First-principles data

Formula  Space group  experiment  Method  Result
ordered Pd2Sb0.5As0.5  Cmc21, #36  -  r²SCAN+rVV10, harmonic  maximum phonon energy ħω_max (r²SCAN) 234 cm^-1; harmonic vibrational entropy at 298 K from r2SCAN 119.4 J/(mol K); frequency of the leading phonon instability in r²SCAN (negative, 0 if no mode is unstable) 0 cm^-1; square root of the one-axis MSD of antimony atoms at 0 K calculated with the r²SCAN functional 0.036 Å; centroid of the Sb-projected phonon DOS calculated with r2SCAN 137 cm^-1; antimony mean force constant ⟨F⟩ calculated with r2SCAN 154 N/m
Dy2Tb3Te6  C2/m, #12  -  r²SCAN+rVV10, harmonic  maximum phonon energy ħω_max (r²SCAN) 158 cm^-1; harmonic vibrational entropy at 298 K from r2SCAN 494 J/(mol K); frequency of the leading phonon instability in r²SCAN (negative, 0 if no mode is unstable) 0 cm^-1; square root of the one-axis MSD of tellurium atoms at 0 K calculated with the r²SCAN functional 0.0378 Å; centroid of the Te-projected phonon DOS calculated with r2SCAN 114 cm^-1; tellurium mean force constant ⟨F⟩ calculated with r2SCAN 109 N/m
PdSbAs  P213  -  r²SCAN+rVV10, harmonic  maximum phonon energy ħω_max (r²SCAN) 234 cm^-1; harmonic vibrational entropy at 298 K from r2SCAN 102.6 J/(mol K); frequency of the leading phonon instability in r²SCAN (negative, 0 if no mode is unstable) 0 cm^-1; square root of the one-axis MSD of antimony atoms at 0 K calculated with the r²SCAN functional 0.0346 Å; centroid of the Sb-projected phonon DOS calculated with r2SCAN 138 cm^-1; antimony mean force constant ⟨F⟩ calculated with r2SCAN 157 N/m
ordered ZnTe0.2Se0.8  I-4m2, #119  -  r²SCAN+rVV10, harmonic  maximum phonon energy ħω_max (r²SCAN) 243 cm^-1; harmonic vibrational entropy at 298 K from r2SCAN 73.8 J/(mol K); frequency of the leading phonon instability in r²SCAN (negative, 0 if no mode is unstable) 0 cm^-1; square root of the one-axis MSD of tellurium atoms at 0 K calculated with the r²SCAN functional 0.0385 Å; centroid of the Te-projected phonon DOS calculated with r2SCAN 125 cm^-1; tellurium mean force constant ⟨F⟩ calculated with r2SCAN 147 N/m
monoclinic MoTe2  -  MoTe2 (P63/mmc): standard entropy 115.27 J/(mol K)  r²SCAN+rVV10, harmonic  maximum phonon energy ħω_max (r²SCAN) 281 cm^-1; harmonic vibrational entropy at 298 K from r2SCAN 110.1 J/(mol K); r2SCAN+vdW most imaginary phonon frequency (negative, or 0 if there are no imaginary modes) 0 cm^-1
VBO4  I-4, #82  -  r²SCAN+rVV10, harmonic  maximum phonon energy ħω_max (r²SCAN) 1126 cm^-1; harmonic vibrational entropy at 298 K from r2SCAN 88.8 J/(mol K); frequency of the leading phonon instability in r²SCAN (negative, 0 if no mode is unstable) 0 cm^-1; heat capacity per unit volume at 298 K in the harmonic approximation (r2SCAN+vdW) 1.893 MJ/(m³·K)
ordered GaSb0.25As0.75  P-43m, #215  -  r²SCAN+rVV10, harmonic  maximum phonon energy ħω_max (r²SCAN) 273 cm^-1; harmonic vibrational entropy at 298 K from r2SCAN 67.4 J/(mol K); frequency of the leading phonon instability in r²SCAN (negative, 0 if no mode is unstable) 0 cm^-1; square root of the one-axis MSD of antimony atoms at 0 K calculated with the r²SCAN functional 0.0368 Å; centroid of the Sb-projected phonon DOS calculated with r2SCAN 143 cm^-1; antimony mean force constant ⟨F⟩ calculated with r2SCAN 188 N/m
InPt2Te3  P-3m1, #164  -  r²SCAN+rVV10, harmonic  maximum phonon energy ħω_max (r²SCAN) 183 cm^-1; harmonic vibrational entropy at 298 K from r2SCAN 250.8 J/(mol K); frequency of the leading phonon instability in r²SCAN (negative, 0 if no mode is unstable) 0 cm^-1; square root of the one-axis MSD of tellurium atoms at 0 K calculated with the r²SCAN functional 0.0356 Å; centroid of the Te-projected phonon DOS calculated with r2SCAN 128 cm^-1; tellurium mean force constant ⟨F⟩ calculated with r2SCAN 136 N/m
defect chalcopyrite ZnGa2Te4  I-4  -  r²SCAN+rVV10, harmonic  maximum phonon energy ħω_max (r²SCAN) 226 cm^-1; harmonic vibrational entropy at 298 K from r2SCAN 287.7 J/(mol K); frequency of the leading phonon instability in r²SCAN (negative, 0 if no mode is unstable) 0 cm^-1; square root of the one-axis MSD of tellurium atoms at 0 K calculated with the r²SCAN functional 0.0403 Å; centroid of the Te-projected phonon DOS calculated with r2SCAN 109 cm^-1; tellurium mean force constant ⟨F⟩ calculated with r2SCAN 113 N/m
ilmenite-type VCuO3  R-3, #148  -  r²SCAN+rVV10, harmonic  maximum phonon energy ħω_max (r²SCAN) 735 cm^-1; harmonic vibrational entropy at 298 K from r2SCAN 96.0 J/(mol K); frequency of the leading phonon instability in r²SCAN (negative, 0 if no mode is unstable) 0 cm^-1; heat capacity per unit volume at 298 K in the harmonic approximation (r2SCAN+vdW) 3.249 MJ/(m³·K)
CdAg2SiSe4  I-42m, #121  -  r²SCAN+rVV10, harmonic  maximum phonon energy ħω_max (r²SCAN) 427 cm^-1; harmonic vibrational entropy at 298 K from r2SCAN 335.2 J/(mol K); frequency of the leading phonon instability in r²SCAN (negative, 0 if no mode is unstable) 0 cm^-1; centroid of the Ag-projected phonon DOS calculated with r2SCAN 74 cm^-1; mean force constant of Ag from dispersion-corrected r2SCAN 53.2 N/m
ordered Hg0.75Cd0.25Te  P-43m, #215  -  r²SCAN+rVV10, harmonic  maximum phonon energy ħω_max (r²SCAN) 156 cm^-1; harmonic vibrational entropy at 298 K from r2SCAN 105.6 J/(mol K); frequency of the leading phonon instability in r²SCAN (negative, 0 if no mode is unstable) 0 cm^-1; square root of the one-axis MSD of tellurium atoms at 0 K calculated with the r²SCAN functional 0.0436 Å; centroid of the Te-projected phonon DOS calculated with r2SCAN 109 cm^-1; tellurium mean force constant ⟨F⟩ calculated with r2SCAN 103 N/m
SnZnSbAs  Cc, #9  -  r²SCAN+rVV10, harmonic  maximum phonon energy ħω_max (r²SCAN) 239 cm^-1; harmonic vibrational entropy at 298 K from r2SCAN 154.4 J/(mol K); frequency of the leading phonon instability in r²SCAN (negative, 0 if no mode is unstable) 0 cm^-1; square root of the one-axis MSD of antimony atoms at 0 K calculated with the r²SCAN functional 0.0394 Å; centroid of the Sb-projected phonon DOS calculated with r2SCAN 125 cm^-1; antimony mean force constant ⟨F⟩ calculated with r2SCAN 139 N/m
Bi2Se3O10  C2/c, #15  -  r²SCAN+rVV10, harmonic  maximum phonon energy ħω_max (r²SCAN) 918 cm^-1; harmonic vibrational entropy at 298 K from r2SCAN 369 J/(mol K); frequency of the leading phonon instability in r²SCAN (negative, 0 if no mode is unstable) 0 cm^-1; heat capacity per unit volume at 298 K in the harmonic approximation (r2SCAN+vdW) 2.193 MJ/(m³·K)
Pt2Ba4Br  R-3m, #166  -  r²SCAN+rVV10, harmonic  maximum phonon energy ħω_max (r²SCAN) 118 cm^-1; harmonic vibrational entropy at 298 K from r2SCAN 366.8 J/(mol K); r2SCAN+vdW most imaginary phonon frequency (negative, or 0 if there are no imaginary modes) 0 cm^-1
PtNaKTe2  Cmc21, #36  -  r²SCAN+rVV10, harmonic  maximum phonon energy ħω_max (r²SCAN) 191 cm^-1; harmonic vibrational entropy at 298 K from r2SCAN 216.0 J/(mol K); frequency of the leading phonon instability in r²SCAN (negative, 0 if no mode is unstable) 0 cm^-1; square root of the one-axis MSD of tellurium atoms at 0 K calculated with the r²SCAN functional 0.0408 Å; centroid of the Te-projected phonon DOS calculated with r2SCAN 112 cm^-1; tellurium mean force constant ⟨F⟩ calculated with r2SCAN 114 N/m